Formula  Space group  Theory  Unit-cell volume [Å³]  Number of atoms in the cell  Volume per atom [Å³]
Nb4SnC2P  P-6m2  PET-MAD-S 1.6 (machine-learned potential)  118.8  8  14.84